DFT results

| Compound | Symmetry | Theory | Result | experiment |
|---|---|---|---|---|
| Pd5PtZn6 | Immm, no. 71 | r2SCAN meta-GGA | ΔE_hull 9 meV atom⁻¹; atomisation energy per atom 3.51 eV per atom; DOS at EF 0.30 per eV per atom; γ_bare 8.5 mJ/(mol K²); crystallographic density Dx 11.1 g/cm^3; formation energy per atom including spin-orbit coupling -0.589 eV per atom | - |
| PtAl3 | P21/m | r2SCAN meta-GGA | ΔE_hull 57 meV atom⁻¹; atomisation energy per atom 4.79 eV per atom; DOS at EF 0.24 per eV per atom; γ_bare 2.24 mJ/(mol K²); crystallographic density Dx 7.03 g/cm^3; formation energy per atom including spin-orbit coupling -0.672 eV per atom | - |
| Ti4PdC2 | Cmcm | r2SCAN meta-GGA | ΔE_hull 52 meV atom⁻¹; atomisation energy per atom 6.19 eV per atom; DOS at EF 0.51 per eV per atom; γ_bare 8.40 mJ/(mol K²); crystallographic density Dx 5.86 g/cm^3 | - |
| PdAuBi2 | P-3m1, no. 164 | r2SCAN meta-GGA | ΔE_hull 0.0 meV atom⁻¹; atomisation energy per atom 3.20 eV per atom; DOS at EF 0.39 per eV per atom; γ_bare 3.68 mJ/(mol K²); crystallographic density Dx 12.38 g/cm^3; formation energy per atom including spin-orbit coupling -0.125 eV per atom | - |
| MgMn2FeC | P4/mmm, no. 123 | r2SCAN meta-GGA | ΔE_hull 53 meV atom⁻¹; atomisation energy per atom 4.08 eV per atom; DOS at EF 0.49 per eV per atom; γ_bare 5.75 mJ/(mol K²); crystallographic density Dx 5.30 g/cm^3 | - |
| CaNiGa3 | I4mm, no. 107 | r2SCAN meta-GGA | ΔE_hull 52 meV atom⁻¹; atomisation energy per atom 3.53 eV per atom; DOS at EF 0.44 per eV per atom; γ_bare 5.15 mJ/(mol K²); crystallographic density Dx 5.71 g/cm^3 | - |
| MgHfPd4Zn2 | P4/mmm, no. 123 | r2SCAN meta-GGA | ΔE_hull 14 meV atom⁻¹; atomisation energy per atom 4.10 eV per atom; DOS at EF 0.43 per eV per atom; γ_bare 8.08 mJ/(mol K²); crystallographic density Dx 10.24 g/cm^3; formation energy per atom including spin-orbit coupling -0.670 eV per atom | - |
| MgNi2Zn2 | P4/mbm | r2SCAN meta-GGA | ΔE_hull 77 meV atom⁻¹; atomisation energy per atom 2.97 eV per atom; DOS at EF 0.33 per eV per atom; γ_bare 3.85 mJ/(mol K²); crystallographic density Dx 6.87 g/cm^3 | - |
| BaCaGa2 | P4/mmm, no. 123 | r2SCAN meta-GGA | ΔE_hull 68 meV atom⁻¹; atomisation energy per atom 2.89 eV per atom; DOS at EF 0.47 per eV per atom; γ_bare 4.48 mJ/(mol K²); crystallographic density Dx 4.56 g/cm^3 | - |
| CaRu2Al2B | P4/mmm, no. 123 | r2SCAN meta-GGA | ΔE_hull 38 meV atom⁻¹; atomisation energy per atom 5.22 eV per atom; DOS at EF 0.36 per eV per atom; γ_bare 5.04 mJ/(mol K²); crystallographic density Dx 5.26 g/cm^3 | - |
| Ti4BBi2 | I4/mcm, no. 140 | r2SCAN meta-GGA | ΔE_hull 15 meV atom⁻¹; atomisation energy per atom 4.64 eV per atom; DOS at EF 0.61 per eV per atom; γ_bare 10.01 mJ/(mol K²); crystallographic density Dx 7.94 g/cm^3; formation energy per atom including spin-orbit coupling -0.402 eV per atom | - |
| YAu2Ga | P63/mmc, no. 194 | r2SCAN meta-GGA | ΔE_hull 17 meV atom⁻¹; atomisation energy per atom 4.20 eV per atom; DOS at EF 0.47 per eV per atom; γ_bare 4.44 mJ/(mol K²); crystallographic density Dx 11.38 g/cm^3; formation energy per atom including spin-orbit coupling -0.769 eV per atom | - |
| Ti6CoP2 | P-62m, no. 189 | r2SCAN meta-GGA | ΔE_hull 51 meV atom⁻¹; atomisation energy per atom 5.24 eV per atom; DOS at EF 0.61 per eV per atom; γ_bare 12.87 mJ/(mol K²); crystallographic density Dx 5.14 g/cm^3 | - |
| La6As3PSe2 | C2/m, no. 12 | r²SCAN+rVV10 | ΔE_hull 6 meV atom⁻¹; atomisation energy per atom 5.66 eV per atom; DOS at EF 0.31 per eV per atom; γ_bare 8.8 mJ/(mol K²); crystallographic density Dx 6.02 g/cm^3 | - |
| LaMg2GaSi | I4mm, no. 107 | r2SCAN meta-GGA | ΔE_hull 15 meV atom⁻¹; atomisation energy per atom 3.48 eV per atom; DOS at EF 0.40 per eV per atom; γ_bare 4.70 mJ/(mol K²); crystallographic density Dx 4.27 g/cm^3 | - |
| ZrRuAs | Pnma | r2SCAN meta-GGA | ΔE_hull 0.0 meV atom⁻¹; atomisation energy per atom 5.90 eV per atom; DOS at EF 0.62 per eV per atom; γ_bare 4.41 mJ/(mol K²); crystallographic density Dx 8.98 g/cm^3 | - |
| Cu6MnTaTe8 | P-4m2, no. 115 | r²SCAN+rVV10 | ΔE_hull 29 meV atom⁻¹; atomisation energy per atom 3.76 eV per atom; DOS at EF 0.15 per eV per atom; γ_bare 5.8 mJ/(mol K²); crystallographic density Dx 6.71 g/cm^3; formation energy per atom including spin-orbit coupling -0.218 eV per atom | - |
| Zr3Ni2Rh2As4 | Pm, no. 6 | r2SCAN meta-GGA | ΔE_hull 76 meV atom⁻¹; atomisation energy per atom 5.34 eV per atom; DOS at EF 0.73 per eV per atom; γ_bare 18.9 mJ/(mol K²); crystallographic density Dx 8.04 g/cm^3 | - |
| Nd2InGe2 | P4/mbm, no. 127 | r2SCAN meta-GGA | ΔE_hull 0.0 meV atom⁻¹; DOS at EF 0.41 per eV per atom; γ_bare 4.85 mJ/(mol K²); crystallographic density Dx 7.34 g/cm^3 | - |
| VNiIr6 | Fmmm, no. 69 | r2SCAN meta-GGA | ΔE_hull 90 meV atom⁻¹; atomisation energy per atom 6.70 eV per atom; DOS at EF 0.89 per eV per atom; γ_bare 16.88 mJ/(mol K²); crystallographic density Dx 19.24 g/cm^3; formation energy per atom including spin-orbit coupling -0.199 eV per atom | - |
| Hf3Zn2Al | P4/mmm, no. 123 | r2SCAN meta-GGA | ΔE_hull 70 meV atom⁻¹; atomisation energy per atom 4.53 eV per atom; DOS at EF 0.55 per eV per atom; γ_bare 7.80 mJ/(mol K²); crystallographic density Dx 10.67 g/cm^3; formation energy per atom including spin-orbit coupling -0.260 eV per atom | - |
| BaAl | P63/mmc | r²SCAN+rVV10 | ΔE_hull 28 meV atom⁻¹; atomisation energy per atom 3.23 eV per atom; DOS at EF 0.32 per eV per atom; γ_bare 1.50 mJ/(mol K²); crystallographic density Dx 3.26 g/cm^3 | BaAl (phase not stated): density 3.924 g/cm³ (X-ray density) |
| Sr2PtAgZn6 | C2/m, no. 12 | r2SCAN meta-GGA | ΔE_hull 90 meV atom⁻¹; atomisation energy per atom 2.41 eV per atom; DOS at EF 0.48 per eV per atom; γ_bare 11.3 mJ/(mol K²); crystallographic density Dx 6.80 g/cm^3; formation energy per atom including spin-orbit coupling -0.307 eV per atom | - |
| Zr6NiSb2 | P-62m, no. 189 | r2SCAN meta-GGA | ΔE_hull 0.0 meV atom⁻¹; atomisation energy per atom 5.53 eV per atom; DOS at EF 0.73 per eV per atom; γ_bare 15.57 mJ/(mol K²); crystallographic density Dx 7.34 g/cm^3; formation energy per atom including spin-orbit coupling -0.653 eV per atom | - |